First-principles data

BaLa5 (space group P4/mmm) | DFT (r2SCAN) | interband ε2 at 3 eV 7.0 | interband ε2 at 5 eV 2.3
NpZn3P3 (space group No. 194) | DFT (r2SCAN) | interband ε2 at 0.5 eV 6.3 | interband ε2 at 0.75 eV 13 | interband ε2 at 1 eV 8.6 | interband ε2 at 1.25 eV 4.5 | interband ε2 at 1.5 eV 3.3 | interband ε2 at 2 eV 4.1
Nb2V5Mo4 (space group No. 2) | DFT (r2SCAN) | interband ε2 at 0.5 eV 123 | interband ε2 at 0.75 eV 58 | interband ε2 at 1 eV 38 | interband ε2 at 1.25 eV 33 | interband ε2 at 1.5 eV 31 | interband ε2 at 2 eV 28
ZrTiAuIn (space group No. 99) | DFT (r2SCAN) | interband ε2 at 0.5 eV 54 | interband ε2 at 0.75 eV 39 | interband ε2 at 1 eV 34 | interband ε2 at 1.25 eV 25 | interband ε2 at 1.5 eV 18 | interband ε2 at 2 eV 15
BaAuBi2 (space group No. 63) | r2SCAN+rVV10 | interband ε2 at 0.5 eV 33 | interband ε2 at 0.75 eV 19 | interband ε2 at 1 eV 15 | interband ε2 at 1.25 eV 10 | interband ε2 at 1.5 eV 11 | interband ε2 at 2 eV 13
SrLa3Rh8 (space group No. 160) | DFT (r2SCAN) | interband ε2 at 3 eV 17 | interband ε2 at 5 eV 8.8
Sr2Pd3CuSb4 (space group P-4m2) | DFT (r2SCAN) | interband ε2 at 3 eV 8.9 | interband ε2 at 5 eV 7.9
LaNiRhGaSn (space group P4/nmm) | DFT (r2SCAN) | interband ε2 at 0.5 eV 63 | interband ε2 at 0.75 eV 42 | interband ε2 at 1 eV 21 | interband ε2 at 1.25 eV 19 | interband ε2 at 1.5 eV 18 | interband ε2 at 2 eV 17
ZrCrMn (space group Imma) | DFT (r2SCAN) | interband ε2 at 0.5 eV 48 | interband ε2 at 0.75 eV 46 | interband ε2 at 1 eV 43 | interband ε2 at 1.25 eV 34 | interband ε2 at 1.5 eV 29 | interband ε2 at 2 eV 24
LaNiRhGaP (space group No. 129) | DFT (r2SCAN) | interband ε2 at 3 eV 12 | interband ε2 at 5 eV 9.8
SrMg2Sn2 (space group No. 11) | DFT (r2SCAN) | interband ε2 at 3 eV 22 | interband ε2 at 5 eV 4.4
Zr3Al2 (space group No. 127) | DFT (r2SCAN) | interband ε2 at 0.5 eV 52 | interband ε2 at 0.75 eV 29 | interband ε2 at 1 eV 21 | interband ε2 at 1.25 eV 15 | interband ε2 at 1.5 eV 12 | interband ε2 at 2 eV 12
MgHfNi2 (space group No. 123) | DFT (r2SCAN) | interband ε2 at 3 eV 11 | interband ε2 at 5 eV 8.4
RhPt5Cu2 (space group Pbam) | DFT (r2SCAN) | interband ε2 at 3 eV 11 | interband ε2 at 5 eV 4.5
Ag6Au5Sb (space group No. 12) | DFT (r2SCAN) | interband ε2 at 0.5 eV 120 | interband ε2 at 0.75 eV 74 | interband ε2 at 1 eV 45 | interband ε2 at 1.25 eV 28 | interband ε2 at 1.5 eV 19 | interband ε2 at 2 eV 9.9
LaRhAs (space group No. 187) | DFT (r2SCAN) | interband ε2 at 3 eV 8.1 | interband ε2 at 5 eV 10
Pd3Ag4 (space group C2/m) | DFT (r2SCAN) | interband ε2 at 0.5 eV 40 | interband ε2 at 0.75 eV 27 | interband ε2 at 1 eV 24 | interband ε2 at 1.25 eV 20 | interband ε2 at 1.5 eV 19 | interband ε2 at 2 eV 15
PrIrGe (space group Pnma) | DFT (r2SCAN) | interband ε2 at 0.5 eV 32 | interband ε2 at 0.75 eV 35 | interband ε2 at 1 eV 27 | interband ε2 at 1.25 eV 29 | interband ε2 at 1.5 eV 23 | interband ε2 at 2 eV 14
Ge2Se3 (space group No. 166) | r2SCAN+rVV10 | interband ε2 at 0.5 eV 45 | interband ε2 at 0.75 eV 15 | interband ε2 at 1 eV 7.7 | interband ε2 at 1.25 eV 8.6 | interband ε2 at 1.5 eV 6.1 | interband ε2 at 2 eV 9.3
MgRhZn6 (space group No. 191) | DFT (r2SCAN) | interband ε2 at 0.5 eV 22 | interband ε2 at 0.75 eV 38 | interband ε2 at 1 eV 44 | interband ε2 at 1.25 eV 39 | interband ε2 at 1.5 eV 41 | interband ε2 at 2 eV 29
La2RhPt (space group P21/m) | DFT (r2SCAN) | interband ε2 at 0.5 eV 17 | interband ε2 at 0.75 eV 17 | interband ε2 at 1 eV 17 | interband ε2 at 1.25 eV 21 | interband ε2 at 1.5 eV 21 | interband ε2 at 2 eV 24
Ba3Rh4Si16 (space group No. 139) | DFT (r2SCAN) | interband ε2 at 3 eV 14 | interband ε2 at 5 eV 8.9
AcRuSiH (space group No. 129) | DFT (r2SCAN) | interband ε2 at 3 eV 8.2 | interband ε2 at 5 eV 7.2
CuTi6N4 (space group No. 63) | DFT (r2SCAN) | interband ε2 at 3 eV 11 | interband ε2 at 5 eV 6.8
BaMg3Sn2 (space group C2/m) | DFT (r2SCAN) | interband ε2 at 0.5 eV 21 | interband ε2 at 0.75 eV 19 | interband ε2 at 1 eV 18 | interband ε2 at 1.25 eV 17 | interband ε2 at 1.5 eV 21 | interband ε2 at 2 eV 26
Mg5Pd6Bi (space group No. 65) | DFT (r2SCAN) | interband ε2 at 3 eV 8.4 | interband ε2 at 5 eV 5.3
CuAu2Zn4 (space group No. 166) | DFT (r2SCAN) | interband ε2 at 0.5 eV 92 | interband ε2 at 0.75 eV 72 | interband ε2 at 1 eV 42 | interband ε2 at 1.25 eV 27 | interband ε2 at 1.5 eV 17 | interband ε2 at 2 eV 6.4
Tm3Rh3Ga8 (space group No. 71) | DFT (r2SCAN) | interband ε2 at 0.5 eV 58 | interband ε2 at 0.75 eV 43 | interband ε2 at 1 eV 36 | interband ε2 at 1.25 eV 26 | interband ε2 at 1.5 eV 21 | interband ε2 at 2 eV 22
Zr4TcZn3 (space group No. 123) | DFT (r2SCAN) | interband ε2 at 3 eV 18 | interband ε2 at 5 eV 8.9
TiCu6Zn (space group No. 12) | DFT (r2SCAN) | interband ε2 at 3 eV 17 | interband ε2 at 5 eV 6.6
CaY5Bi6 (space group No. 12) | r2SCAN+rVV10 | interband ε2 at 3 eV 11 | interband ε2 at 5 eV 8.6
EuGe2 (space group No. 65) | DFT (r2SCAN) | interband ε2 at 3 eV 9.4 | interband ε2 at 5 eV 7.9